According to DFT-r2SCAN, GaRh2Se4 (Fd-3m) has an imaginary part of the interband dielectric function at 0.5 eV of 16, an imaginary part of the interband dielectric function at 0.75 eV of 13, an imaginary part of the interband dielectric function at 1 eV of 13, an imaginary part of the interband dielectric function at 1.25 eV of 12, an imaginary part of the interband dielectric function at 1.5 eV of 14 and an imaginary part of the interband dielectric function at 2 eV of 11.

At the DFT-r2SCAN level, Pd4CuAl5 (P4/mmm) shows an imaginary part of the interband dielectric function at 3 eV of 11 and an imaginary part of the interband dielectric function at 5 eV of 5.2.